{"compound": "Pb2SSe", "space_group": "R-3m", "method": "DFT-LDA", "unit cell volume (hexagonal axes) [Å³]": 313.3, "number of formula units Z": 3}
{"compound": "CeOsPN", "space_group": "P4/nmm", "method": "r²SCAN", "volume of the unit cell (8 atoms) [Å³]": 125.4}